Computed values

Au2 Pd1 Te6 [#162] | r²SCAN+rVV10 | layer strain when freed: -4.6 % | layer spacing in the crystal: 5.13 Å | shortest contact between layers: 3.21 Å